We ran r²SCAN + SOC on n-type carriers in monoclinic Ag2HgSnTe3S [Cm] (remark: The undoped crystal's own electrons and holes change the coefficient by 10 μV/K or more up to 10¹⁸ per cm³ at 300 K, up to 10¹⁹ at 600 K and up to 10¹⁹ at 900 K, and the second set's often at heavier doping and lower temperature too. Those values hang on the gap, and on giving electrons and holes the same relaxation time. r2SCAN usually makes a gap too narrow. HSE06 gives these bands a gap of 0.43 eV) and found that its highest power factor over relaxation time (with a coefficient of at least 100 microvolt per K, 300 K) is 2.7 ×10¹⁰ W/(m K² s) and its highest power factor over relaxation time (with a coefficient of at least 100 microvolt per K, 600 K) is 13 ×10¹⁰ W/(m K² s).
When wurtzite-derived orthorhombic zinc tin nitride [Pna21] (temperature: 300, doping: 20) is calculated with r²SCAN with spin-orbit coupling, the peak power factor with electrons at 300 K for 10 fs is 1.0 μW/(cm K²), the peak power factor with electrons at 300 K for 10 fs along the best axis is 1.1 μW/(cm K²), the conductivity mass with 10²⁰ holes per cm³ at 300 K is 1.54 mₑ, the peak power factor with holes at 300 K for 10 fs is 11.8 μW/(cm K²) and the peak power factor with holes at 300 K for 10 fs along the best axis is 12.5 μW/(cm K²).
When orthorhombic OsCl2F2 [Cmmm] is calculated with r²SCAN+rVV10, the bulk over shear modulus is 1.56, the longitudinal sound speed is 3.01 km/s, the transverse sound speed is 1.77 km/s, the mean sound speed is 1.96 km/s, the Debye temperature is 225 K and the minimum lattice thermal conductivity is 0.54 W/(m K).
We ran DFT-r2SCAN on the orthorhombic lithium hydrogen selenite (102) surface [P212121] (LiHO2-terminated, with O beneath, from the bulk band edges) and found that its surface ionization energy is 7.08 eV.
We ran a dielectric-dependent hybrid + SOC on YScO3/SrHf0.5Ti0.5O3 on SrTiO3(001) and found that its hole barrier from the first layer into the second is 0.463 eV, its calculated first layer's gap is 6.835 eV and its calculated second layer's gap is 4.808 eV.
When monoclinic CaBi3Ru4O14 [C2] is calculated with DFT-r2SCAN, the magnetic moment is 0.03 μB per atom.
We ran r²SCAN with HSE06 band edges on the H interstitial in hexagonal zinc(II) oxide [P63mc] (at the allowed chemical potentials that minimize its formation energy) and found that its formation energy with Fermi level at valence band top (charge 0) is 1.75 eV.
We ran DFT-r2SCAN on rhombohedral TlCd(NO2)3 [R3] and found that its field gradient Vzz (Tl) is -1.20 ×10²¹ V/m², its field gradient's asymmetry (Tl) is 0.00, its field gradient Vzz (Cd) is -2.31 ×10²¹ V/m², its field gradient's asymmetry (Cd) is 0.00, its field gradient Vzz (N) is -10.8 ×10²¹ V/m² and its field gradient's asymmetry (N) is 0.29.
We ran r²SCAN with HSE06 band edges on La on Ca's site in Ca3N2 [R-3c] (in the growth that favours it most) (remark: further charges may be stable) and found that its formation energy with Fermi level in mid gap is -0.30 eV.
When La4Rh7Ga6 [Im-3m] is calculated with DFT-r2SCAN, the mean Bader basin volume (La) is 19.9 Å³, the mean Bader basin volume (Rh) is 20.4 Å³ and the mean Bader basin volume (Ga) is 16.6 Å³.
When CdPb4S2Se3 [Imm2] is calculated with DFT-HSE06 (remark: doubtful), the hole mass (harmonic mean over directions) is 0.725 m_e.
We ran DFT-r2SCAN on tetragonal HfPd6Te [P4/mmm] and found that its mean interband ε2 from 800 to 2500 nm is 28.